Computed values

tetragonal CuZnSe2 (I-42d) / r2SCAN / photon-energy span of the optically clear window above the lowest-lying plasmon mode 0.12 eV / spectral width of the hyperbolic region 0.00 eV / chroma 22 / perceptual lightness L* 30 / CIELAB a* 18 / b* value -13
tetragonal CsNaOsO4 (I-4) / r2SCAN shifted to the HSE06 gap / calculated blueshift of the absorption onset from the bandgap 0.08 eV / absorption threshold for vertical transitions at α = 10 μm⁻¹ 2.71 eV / optical absorption coefficient for vertical transitions at a wavelength of 589 nm 0.00 per μm / ideal solar cell efficiency η (thickness L = 0.5 μm, direct absorption) 6.2 %
tetragonal ordered Hg0.5Cd0.5Te (P-4m2), Te_Cd defect / HSE06 (remark: further charges may be stable) / (1+/2+) defect level above the top of the valence band 0.22 eV / (1+/2+) defect level below the bottom of the conduction band 0.50 eV / (0/1+) defect level above the top of the valence band 0.32 eV / (0/1+) defect level below the bottom of the conduction band 0.40 eV
monoclinic C13H15CuN3O5 (Pc) / HSE06 / magnitude of the largest Cu magnetic moment within atomic spheres 0.73 μB
tetragonal BaZn2InSn (P4/nmm) / r2SCAN / reflectivity at 450 nm 58 % / reflectivity at 550 nm 53 % / reflectivity at 633 nm 51 % / reflectivity at 650 nm 51 %
Ag2In (C2/c) / r2SCAN / reflectivity at 450 nm 68 % / reflectivity at 550 nm 68 % / reflectivity at 633 nm 71 % / reflectivity at 650 nm 73 %
hexagonal Ti6GeBi2 (P-62m) / r2SCAN / reflectivity at 450 nm 45 % / reflectivity at 550 nm 44 % / reflectivity at 633 nm 52 % / reflectivity at 650 nm 54 %
Sc3SbIn2F14 (Imm2), at 5 GPa / r2SCAN / effective mass of electrons 3.42 m₀
orthorhombic ordered Mg0.75Zn0.25O (Pmmm), self-trapped electron / r2SCAN (remark: no self-trapped carrier was found) / polaron self-trapping energy 0.00 eV
orthorhombic VTc2O9 (Cmc21) / r2SCAN+rVV10 / average Bader volume per V atom 7.2 Å^3 / average Bader volume per Tc atom 10.7 Å^3 / average Bader volume per O atom 15.9 Å^3
orthorhombic RbHg2 (Imma) / r2SCAN / wavelength of the reflectance dip 580 nm / dip reflectivity R_dip 16 %
hexagonal zirconium diiodide (ZrI2) (P63/mmc), temperature: 900, bands: hse06, carriers: holes, doping: 19 / perturbation theory (r2SCAN) / high-frequency dielectric constant used as input to AMSET 10.9
amorphous Ge32Sb11Te57 / r2SCAN with HSE06's shift (remark: a learned potential made the glass) / n at 1550 nm 4.962
cubic Ti6NiPd (Pm-3) / r2SCAN (remark: the magnetic order is undecided) / magnetic moment 0.0 Bohr magnetons per atom
(10-10) hexagonal Mg3Y3CuZn2 surface (P-62m), 12.8 Å thick film / AM05 (remark: doubtful: it includes the strain energy of another functional's geometry) / surface formation energy 1.5 J m⁻²
(0001) rhombohedral PbTi3O7 surface (R-3) / r2SCAN / surface formation energy 0.1 J m⁻²